Calculated properties

sphalerite-type CdSe by LDA => volume of the unit cell (8 atoms) 216.5 Å³
Cs3NiO4 [P1, no. 1] by r2SCAN+U => volume of the unit cell 376.8 Å³, number of formula units Z 2, volume per atom 23.55 Å³